| Crystal | Space group | Functional | Result |
|---|---|---|---|
| Sr2Y2CP2 | #99 | r2SCAN meta-GGA | conventional cell volume (70 atoms) 2015 Å³; volume per atom 28.79 Å³ |
| Pb4(BO3)2(SO4) | #14 | HSE06+D3 | conventional cell volume 979.2 Å³; number of atoms in the cell 68 |
| NiCuAl2 | #187 | rSCAN | conventional cell volume 50.88 Å³; number of atoms in the cell 4; volume per atom 12.72 Å³ |
| Pt6AlGe | I-42m | r2SCAN meta-GGA | conventional cell volume (Z = 2) 240.3 Å³ |